Computed values

formula; symmetry; theory; result
Zr3Sn; P63/mmc; r²SCAN; "conventional cell volume 178.6 Å³; number of formula units Z 2"
ordered LiTa0.125Nb0.875O3; R3; HSE; unit cell volume (hexagonal axes, 120 atoms) 1262 Å³
Ba3CaSb2; Immm; r2SCAN+rVV10; "conventional cell volume 483.2 Å³; number of formula units Z 2; volume per atom 40.27 Å³"
tetragonal Mg2TiO4; -; r2SCAN+U; "volume of the conventional unit cell 300.7 Å³; number of atoms in the cell 28"
W3Mo2; Fmmm; PET-OMat-S (machine-learned potential); "conventional cell volume 320.5 Å³; number of formula units Z 4; volume per atom 16.02 Å³"
Cs2W2O7; P21/c; r²SCAN; cell volume V (Z = 2) 374.9 Å³
PtCu3; I4/mmm; r2SCAN+SOC; unit cell volume (Z = 2) 100.1 Å³
Nb3Tl; Pm-3n; SevenNet-0 (machine-learned potential); "unit cell volume (Z = 2) 154.2 Å³; volume per atom 19.28 Å³"
Ba3Be3AsP2H3; R3; GGA-PBEsol; unit cell volume (hexagonal axes, Z = 3) 612.5 Å³
KNiO2; P3121; r2SCAN+U; unit cell volume (12 atoms) 181.7 Å³
LiHf2N3; Cmcm; r²SCAN; unit cell volume (Z = 4) 322.6 Å³
HfSnS2Se2; Imm2; r²SCAN; unit-cell volume (Z = 4) 606.5 Å³